When the BaZrPd₂Sb₂(11-20) surface (space group P-3m1, no. 164) (9.1 Å thick) is calculated with DFT-r2SCAN, the mean distance to the nearest neighbour is 2.783 Å, the distance between the film's outermost nuclei is 7.336 Å and the shortest distance between two atoms is 2.607 Å.
We ran DFT-PBEsol on Ti₃Nb₃Pb₂ (space group R32, no. 155) and found that its density of states within about 0.2 eV of the Fermi level is 1.548 states/eV per atom, its spin polarisation near the Fermi level is 0.61 % and its largest spin moment on one atom is 0.055 μB.
We ran DFT-r2SCAN on m-HfO₂ (temperature: 300 K) and found that its lattice thermal conductivity (a) is 12 W/(m K), its lattice thermal conductivity (b) is 14 W/(m K) and its lattice thermal conductivity (c) is 11 W/(m K). In the lab, HfO2 (P21/c) shows a thermal conductivity of 1.14 W/(m K) (monoclinic).
When rhenium incorporated on the molybdenum sublattice in 2H-MoS₂ (space group P6₃/mmc, no. 194) is calculated with DFT-HSE06 (remark: the donor level of Re_Mo is probably too deep; at or just beyond a band edge in HSE06), the transition level above valence band (0/-1) is 1.45 eV and the transition level below conduction band (0/-1) is -0.01 eV.
When CaSe (space group R-3m, no. 166) is calculated with PET-MAD-S 1.6+D3(BJ) (machine-learned potential), the volume is 37.2 Å³/atom.
When MgIrGa (space group I2₁2₁2₁, no. 24) is calculated with DFT-r2SCAN, the states at the Fermi level per eV per atom of its element (Ir 5d) is 0.33, the states at the Fermi level per eV per atom of its element (Ga 4s) is 0.027 and the states at the Fermi level per eV per atom of its element (Ga 4p) is 0.24.
When orthorhombic MgSiN₂ is calculated with DFT-r2SCAN, the specific heat at 300 K is 0.760 J/(g K).
We ran DFT-r2SCAN on Hf₂Ir₆B (space group Fm-3m, no. 225) and found that its electrons per atom (filled shells, Hf 5d) is 2.9, its band centre from the Fermi level (filled shells, Hf 5d) is -3.74 eV, its electrons per atom (filled shells, Ir 5d) is 7.9, its band centre from the Fermi level (filled shells, Ir 5d) is -3.67 eV, its electrons per atom (filled shells, B 2p) is 2.6 and its band centre from the Fermi level (filled shells, B 2p) is -6.11 eV.